Simulation summary

formula; symmetry; theory; calculated band gap [eV]
half-Heusler ScNiBi; -; HSE06 hybrid DFT; 0.3
monoclinic CsAuSe3; C2/c, no. 15; HSE06 hybrid DFT; 2.2